Within HSE06 + SOC, hole transport in Ca<sub>2</sub>(CN<sub>2</sub>)F<sub>2</sub> in P-3m1 (remark: The holes are so heavy that they may hop rather than move in bands, which the calculation assumes) is found to have a (PF/τ)_max (300 K) of 14 ×10¹⁰ W/(m K² s), a (PF/τ)_max (600 K) of 23 ×10¹⁰ W/(m K² s) and a (PF/τ)_max (900 K) of 26 ×10¹⁰ W/(m K² s).
Hole transport in RbY<sub>2</sub>CuS<sub>4</sub> in Cmcm was studied in r2SCAN + SOC (remark: The undoped crystal's own electrons and holes change the coefficient by 10 μV/K or more up to 10¹⁸ per cm³ at 900 K, and the second set's often at heavier doping and lower temperature too. Those values hang on the gap, and on giving electrons and holes the same relaxation time. r2SCAN usually makes a gap too narrow), where its (PF/τ)_max (300 K, abs(S) ≥ 100 μV/K) equals 6.8 ×10¹⁰ W/(m K² s).
Within HSE06 + SOC, hole transport in Ba<sub>2</sub>SiP<sub>2</sub> in P2<sub>1</sub>/c is found to have a (PF/τ)_max (300 K) of 4.4 ×10¹⁰ W/(m K² s), a (PF/τ)_max (600 K) of 11 ×10¹⁰ W/(m K² s) and a (PF/τ)_max (900 K) of 17 ×10¹⁰ W/(m K² s).
Within HSE06 + SOC, n-type conduction in Ba<sub>3</sub>Ta<sub>2</sub>O<sub>8</sub> in R-3m is found to have a (PF/τ)_max (300 K) of 2.7 ×10¹⁰ W/(m K² s), a (PF/τ)_max (600 K) of 7.6 ×10¹⁰ W/(m K² s) and a (PF/τ)_max (900 K) of 14 ×10¹⁰ W/(m K² s).
Hole transport in Ba<sub>3</sub>MoO<sub>6</sub> in C2/m was studied in HSE06 + SOC, where its (PF/τ)_max (300 K) equals 5.8 ×10¹⁰ W/(m K² s), its (PF/τ)_max (600 K) equals 18 ×10¹⁰ W/(m K² s) and its (PF/τ)_max (900 K) equals 26 ×10¹⁰ W/(m K² s).
Within HSE06 + SOC, hole transport in SrF<sub>4</sub> in C2/m is found to have a (PF/τ)_max (300 K) of 68 ×10¹⁰ W/(m K² s), a (PF/τ)_max (600 K) of 110 ×10¹⁰ W/(m K² s) and a (PF/τ)_max (900 K) of 110 ×10¹⁰ W/(m K² s).
Hole transport in Mg<sub>3</sub>Se<sub>2</sub>S in Immm was studied in HSE06 + SOC, where its (PF/τ)_max (300 K) equals 12 ×10¹⁰ W/(m K² s), its (PF/τ)_max (600 K) equals 32 ×10¹⁰ W/(m K² s) and its (PF/τ)_max (900 K) equals 58 ×10¹⁰ W/(m K² s).
Within r2SCAN + SOC, hole transport in Hf<sub>2</sub>(CN<sub>2</sub>)N<sub>2</sub> in P-3m1 is found to have a (PF/τ)_max (300 K) of 13 ×10¹⁰ W/(m K² s), a (PF/τ)_max (600 K) of 32 ×10¹⁰ W/(m K² s) and a (PF/τ)_max (900 K) of 55 ×10¹⁰ W/(m K² s).
Within r2SCAN + SOC, n-type conduction in Te<sub>2</sub>SO<sub>7</sub> in Pmn2<sub>1</sub> is found to have a (PF/τ)_max (300 K) of 15 ×10¹⁰ W/(m K² s), a (PF/τ)_max (600 K) of 29 ×10¹⁰ W/(m K² s) and a (PF/τ)_max (900 K) of 35 ×10¹⁰ W/(m K² s).
Hole transport in Rb<sub>2</sub>CrO<sub>4</sub> in Pnma was studied in r2SCAN + SOC (remark: The holes are so heavy that they may hop rather than move in bands, which the calculation assumes), where its (PF/τ)_max (300 K) equals 7.3 ×10¹⁰ W/(m K² s).
Electrons in CaGeO3 perovskite in Pnma was studied in r2SCAN + SOC, where its (PF/τ)_max (300 K) equals 3.0 ×10¹⁰ W/(m K² s), its (PF/τ)_max (600 K) equals 8.4 ×10¹⁰ W/(m K² s) and its (PF/τ)_max (900 K) equals 15 ×10¹⁰ W/(m K² s).
N-type conduction in SrZn<sub>2</sub>Sb<sub>2</sub> in P-3m1 was studied in HSE06 + SOC, where its (PF/τ)_max (300 K) equals 7.4 ×10¹⁰ W/(m K² s), its (PF/τ)_max (600 K) equals 26 ×10¹⁰ W/(m K² s) and its (PF/τ)_max (900 K) equals 51 ×10¹⁰ W/(m K² s).
Within r2SCAN + SOC, n-type conduction in La<sub>3</sub>Au<sub>3</sub>Bi<sub>4</sub> in I-43d (remark: The undoped crystal's own electrons and holes change the coefficient by 10 μV/K or more up to 10¹⁹ per cm³ at 600 K and up to 10²⁰ at 900 K, and the second set's often at heavier doping and lower temperature too. Those values hang on the gap, and on giving electrons and holes the same relaxation time. r2SCAN usually makes a gap too narrow. HSE06 gives these bands a gap of 0.49 eV) is found to have a (PF/τ)_max (300 K) of 13 ×10¹⁰ W/(m K² s), a (PF/τ)_max (600 K) of 34 ×10¹⁰ W/(m K² s) and a (PF/τ)_max (900 K) of 45 ×10¹⁰ W/(m K² s).
Hole transport in ordered Ga<sub>0.5</sub>Al<sub>0.5</sub>PS<sub>4</sub> in P222 was studied in HSE06 + SOC, where its (PF/τ)_max (300 K) equals 5.5 ×10¹⁰ W/(m K² s), its (PF/τ)_max (600 K) equals 12 ×10¹⁰ W/(m K² s) and its (PF/τ)_max (900 K) equals 15 ×10¹⁰ W/(m K² s).
Within HSE06 + SOC, hole transport in ordered Cd<sub>0.2</sub>Zn<sub>0.8</sub>Te in P3m1 is found to have a (PF/τ)_max (300 K, abs(S) ≥ 100 μV/K) of 1.4 ×10¹⁰ W/(m K² s), a (PF/τ)_max (600 K, abs(S) ≥ 100 μV/K) of 4.0 ×10¹⁰ W/(m K² s) and a (PF/τ)_max (900 K, abs(S) ≥ 100 μV/K) of 13 ×10¹⁰ W/(m K² s).
Within HSE06 + SOC, electrons in ZnBeS2 in Pmc21 is found to have a (PF/τ)_max (300 K, abs(S) ≥ 100 μV/K) of 13 ×10¹⁰ W/(m K² s) and a (PF/τ)_max (600 K, abs(S) ≥ 100 μV/K) of 48 ×10¹⁰ W/(m K² s).